crystal	symmetry	theory	result
HfGeSi2O8	Immm	PBEsol+U	conventional cell volume (24 atoms) 226.8 Å³
rock-salt lanthanum monoxide	-	PET-OMat-S (machine-learned potential)	cell volume 137.5 Å³; number of formula units Z 4
Y3Cu2	Cmmm	PET-OMAD-S (machine-learned potential)	unit-cell volume (Z = 2) 230.8 Å³; volume per atom 23.08 Å³
Ag2Pd2AuSn	P1	GGA-PBEsol	unit cell volume (6 atoms) 99.39 Å³
SrCuMnGe2	I-4m2	MACE-MPA-0 (machine-learned potential)	unit cell volume (Z = 2) 195.9 Å³
BiSbTe3	R3m	LDA	volume of the unit cell (hexagonal axes, 15 atoms) 478.4 Å³
Mg2LaZnP3	P63/mmc	HSE	volume of the unit cell (14 atoms) 318.2 Å³
Mo2N (dimolybdenum nitride)	Pnnm	GGA-PBE	cell volume V 73.50 Å³; number of atoms in the cell 6
Hf3WN4	Cmmm	HISS	cell volume V 177.3 Å³; number of formula units Z 2; volume per atom 11.08 Å³
MnIrP	Pnma	r²SCAN	unit cell volume (Z = 4) 164.8 Å³; volume per atom 13.73 Å³
suolunite (Ca2Si2O5(OH)2·H2O)	Fdd2	r²SCAN	unit cell volume 1312 Å³; number of atoms in the cell 128
SrLaAl2Si2	P-3m1	HSE	unit-cell volume (Z = 1) 142.6 Å³; volume per atom 23.77 Å³
MgHg2Cd2Te5	C2	r²SCAN	unit cell volume 700.6 Å³; number of atoms in the cell 20
TiV2C2	R-3m	r²SCAN	volume of the conventional unit cell (hexagonal axes) 158.6 Å³; number of formula units Z 3
MoMn2P12	C2/c	GGA-PBE	conventional cell volume (60 atoms) 873.0 Å³
Cd4SnSeTe4	R3m	LDA	unit cell volume (hexagonal axes, 30 atoms) 789.6 Å³
KFeGeO4	P63	r2SCAN+U	volume of the conventional unit cell 229.6 Å³; number of formula units Z 2; volume per atom 16.40 Å³
Mn6Ga2Al	C2/m	MACE-MPA-0 (machine-learned potential)	conventional cell volume 225.7 Å³; number of atoms in the cell 18; volume per atom 12.54 Å³
TaNbInC	P-6m2	GGA-PBEsol	unit cell volume 123.1 Å³; number of formula units Z 2; volume per atom 15.39 Å³
KTi13Ta3C11O8	P3m1	r²SCAN	unit cell volume (36 atoms) 454.0 Å³; volume per atom 12.61 Å³
SrCaPt6Ga4	P6/mmm	r²SCAN	volume of the conventional unit cell 216.8 Å³; number of formula units Z 1
Nb2Rh	Fmmm	rVV10	volume of the conventional unit cell 205.1 Å³; number of formula units Z 4
HfPdAu6	C2	MACE-MPA-0 (machine-learned potential)	conventional cell volume (48 atoms) 855.8 Å³
TiCoGe	P63/mmc	LDA	unit-cell volume (Z = 2) 76.22 Å³